At the HSE06+D3 level, SiSSe in C2/m shows a unit cell volume of 339.1 Å³ and a number of formula units Z of 4.